Calculated properties

Calculations on a-BC (atomic ratio B:C = 60:40, 1.830 g/cc) with r2SCAN+rVV10 (remark: a learned potential made the glass; this method failed its lab check; its conductivities tend to be low) yield an Allen-Feldman thermal conductivity at 100 K of 0.382 W/m·K, an Allen-Feldman thermal conductivity at 150 K of 0.666 W/m·K, an Allen-Feldman thermal conductivity at 200 K of 0.927 W/m·K, an Allen-Feldman thermal conductivity at 250 K of 1.14 W/m·K, an Allen-Feldman thermal conductivity at 400 K of 1.56 W/m·K and an Allen-Feldman thermal conductivity at 500 K of 1.70 W/m·K.

Calculations on a-InMgOx (In:Mg = 72:28) with r2SCAN+rVV10 (remark: a learned potential made the glass; this method failed its lab check; its conductivities tend to be low) yield an Allen-Feldman thermal conductivity at 100 K of 0.426 W/m·K, an Allen-Feldman thermal conductivity at 150 K of 0.577 W/m·K, an Allen-Feldman thermal conductivity at 200 K of 0.684 W/m·K, an Allen-Feldman thermal conductivity at 250 K of 0.758 W/m·K, an Allen-Feldman thermal conductivity at 400 K of 0.869 W/m·K and an Allen-Feldman thermal conductivity at 500 K of 0.901 W/m·K.